Calculated properties

At the mBEEF level, Ta₂ZnCaN₂O₄ [#121] (remark: doubtful: the cell and its end members may not have kept one structure) shows an enthalpy of mixing ΔH_mix from the I4/mcm end members CaTaNO₂ and ZnTaNO₂ of -2.751 meV atom⁻¹.